Computed values

Crystal & Method & Fast impact-ionisation onset E_onset (electrons, G0W0) [eV] & Onset of fast hole impact ionization (II) in one-shot GW [eV] & G0W0 quasiparticle lifetime of electrons 15 eV above the conduction band minimum [fs] & Calculated G₀W₀ bandgap Eg entering the impact ionisation rates [eV] & experiment \\
\hline
coesite (O2Si) & G₀W₀@r2SCAN & 16.7 & 18.5 & 23.04 & 9.54 & O2Si (α-quartz, P3121): band gap = 8.9 eV \\